DFT results

ordered TlAuSe1.5S0.5 (Amm2)
functional: r2SCAN
volume of the conventional unit cell: 434.1 Å³
number of atoms in the cell: 16

F6PbRbRh (F-43m)
functional: PBEsol
volume of the conventional unit cell (Z = 4): 524.1 Å³

BePb4S5 (R-3m)
functional: r2SCAN
volume of the conventional unit cell (hexagonal axes, 30 atoms): 706.9 Å³

zirconium nitride (ZrN) (P63/mmc)
functional: PBEsol
volume of the conventional unit cell (Z = 2): 47.50 Å³